Compound & Method & Remark & Result \\
\hline
Ru(10-11) on cubic ZnS(110) & r2SCAN+rVV10 & this method failed a lab check: work of separation & work of separation 2.40 J/m² \\
P42/mnm MoO2(101) on F-43m ZnSe(110) & r2SCAN+rVV10 & this method failed a lab check: work of separation & work of separation 0.58 J/m² \\
NiO(100) on Mg2NF(001) & r2SCAN+rVV10 & - & work of separation 2.29 J/m²; shortest distance across 2.02 Å; interface dipole 0.682 eV \\
LiO(10-12) on SnO2(100) & r2SCAN+rVV10 & - & work of separation 1.92 J/m²; shortest distance across 1.81 Å; interface dipole -2.26 eV \\
interface between Pb(001) and Pt2Si(112) (ThH2 structure) & r2SCAN+rVV10 & - & work of separation 1.67 J/m²; work of adhesion (at most twice the metal's surface energy) 0.93 J/m²; contact angle 0 degrees; spacing 2.34 Å \\
Al(110) on TlBr(110), fit 3 & r2SCAN+rVV10 & this method failed a lab check: work of separation & work of separation 0.510 J/m² \\
CoAl(110) on MoSi2(001) (molybdenum disilicide structure) & r2SCAN+rVV10 & - & work of separation 3.74 J/m²; work of adhesion (at most twice the metal's surface energy) 3.74 J/m²; contact angle 66 degrees; spacing 1.85 Å \\
Pt(111) on YF3(010) (β-YF3 structure) & r2SCAN+rVV10 & this method failed a lab check: a work of adhesion's change between two substrates & work of separation 0.45 J/m²; work of adhesion (at most twice the metal's surface energy) 0.45 J/m²; contact angle 142 degrees \\
cubic GeTe(100) on AlN(10-10) & r2SCAN+rVV10 & - & work of separation 1.10 J/m²; shortest distance across 2.01 Å; interface dipole 0.687 eV \\
Ti2O3(0001) on Cu(111) & r2SCAN+rVV10 & - & work of separation 2.16 J/m²; shortest distance across 2.55 Å; contact potential -1.41 eV \\
NbSe3(10-1) on Ir2P(111) & r2SCAN+rVV10 & - & work of separation 1.19 J/m²; shortest distance across 2.41 Å; contact potential -0.30 eV \\
R-3c LaAlO3(0001) on R-3m GaGeTe(0001) & r2SCAN+rVV10 & - & work of separation 0.290 J/m²; shortest distance across 3.20 Å; interface dipole -0.111 eV \\